Computed values

| crystal | symmetry | case | functional | result |
|---|---|---|---|---|
| magnesium cadmium telluride Mg2Cd3Te5 | R3m, rhombohedral | biaxial ε_∥ = -1%, (10-10) plane | PET-OMat-S+D3(BJ) (machine-learned potential) | E_strained − E_unstrained 1.042 meV/atom; average in-plane stress (σ_xx + σ_yy)/2 (tensile > 0) -0.507 GPa |
| spinel CdAl2O4 | Fd-3m | +3% shear strain between [110] and [001] | PBEsol | E_strained − E_unstrained 2.963 meV/atom; shear stress 3.014 GPa |
| Zn3Al2S5Se | R3, rhombohedral | biaxial ε_∥ = -0.5%, (0001) plane | r2SCAN | E_strained − E_unstrained 0.349 meV/atom; average in-plane stress (σ_xx + σ_yy)/2 (tensile > 0) -0.536 GPa |
| barium strontium calcium selenide BaSr2CaSe4 | Cmmm, orthorhombic | biaxial ε_∥ = +0.75%, (010) plane | PBEsol | E_strained − E_unstrained 1.168 meV/atom; average in-plane stress (σ_xx + σ_yy)/2 (tensile > 0) 0.819 GPa |
| stannite Cu2HgSnS4 | - | uniaxial [110] strain of -2% | PET-OMat-S (machine-learned potential) | E_strained − E_unstrained 1.951 meV/atom; uniaxial stress (tension positive) -1.446 GPa |
| Ba2SnGeO6 | P4/mmm, tetragonal | biaxial ε_∥ = -1.2%, (001) plane | PBEsol | E_strained − E_unstrained 3.981 meV/atom; average in-plane stress (σ_xx + σ_yy)/2 (tensile > 0) -4.023 GPa; DOS near E_F (about ±0.2 eV) 0.072 states/eV per atom |
| epsilon-titanium monoxide | - | biaxial ε_∥ = -0.75%, (0001) plane | PBEsol | E_strained − E_unstrained 1.569 meV/atom; average in-plane stress (σ_xx + σ_yy)/2 (tensile > 0) -3.472 GPa |
| Ag2CdZn3Ga2S8 | P1 | +3% uniaxial strain along [010] | SevenNet-0 (machine-learned potential) | E_strained − E_unstrained 3.509 meV/atom; uniaxial stress (tension positive) 1.734 GPa |
| orthorhombic cesium lead tribromide | - | uniaxial [100] strain of +2.4% | PBEsol | E_strained − E_unstrained 0.683 meV/atom; uniaxial stress (tension positive) 0.233 GPa |
| barium zinc antimonide BaZnSb2 | P4/nmm, tetragonal | biaxial ε_∥ = +0.8%, (001) plane | PET-OMAD-S (machine-learned potential) | E_strained − E_unstrained 0.915 meV/atom; average in-plane stress (σ_xx + σ_yy)/2 (tensile > 0) 0.624 GPa |
| Ti2Sn3S5Se5 | Cm | +1.5% biaxial strain in the (001) plane | r2SCAN+D3(BJ) | E_strained − E_unstrained 4.418 meV/atom; average in-plane stress (σ_xx + σ_yy)/2 (tensile > 0) 2.080 GPa |
| lanthanum yttrium oxide LaY2O4 | Cmcm, orthorhombic | +1.5% (001) biaxial strain, out-of-plane dimension fixed | HISS | E_strained − E_unstrained 7.467 meV/atom; average in-plane stress (σ_xx + σ_yy)/2 (tensile > 0) 5.316 GPa |